DFT results

trigonal Cd4 S3 Se1 (P3m1) / PBEsol / volume of the unit cell 204.2 Å³ / number of formula units Z 1
monoclinic tantalum oxide (Ta6O) (C2/m) / PBEsol / volume of the unit cell (14 atoms) 223.8 Å³